Calculated properties

When SrTeSe$_2$ (space group Pm, No. 6) is calculated with r2SCAN+rVV10, the distance to the convex hull is 56 meV atom⁻¹, the atomisation energy per atom is 3.62 eV/atom, the density is 5.10 g/cc and the formation energy per atom including spin-orbit coupling is -1.160 eV/atom. We ran r²SCAN on CaGeSeO$_6$ (space group P$\bar{3}$1c, No. 163) and found that its distance to the convex hull is 83 meV atom⁻¹, its atomisation energy per atom is 4.57 eV/atom and its density is 4.58 g/cc. We ran r²SCAN on TiCr$_2$Na$_2$S$_6$ (space group C2/m, No. 12) and found that its distance to the convex hull is 0.0 meV atom⁻¹, its atomisation energy per atom is 4.21 eV/atom and its density is 3.05 g/cc. We ran r2SCAN+rVV10 on SnCdAg$_2$Br$_6$ (space group R3, No. 146) and found that its distance to the convex hull is 42 meV atom⁻¹, its atomisation energy per atom is 2.70 eV/atom, its density is 5.35 g/cc and its formation energy per atom including spin-orbit coupling is -0.689 eV/atom.